First-principles data

1. STeW, two-dimensional crystal, -0.5% in-plane biaxial strain: GGA-PBE mean distance to the nearest neighbour 2.535 Å, height between the outermost atoms 3.406 Å, shortest distance from W to its first shell of neighbours 2.440 Å, longest distance from W to its first shell of neighbours 2.725 Å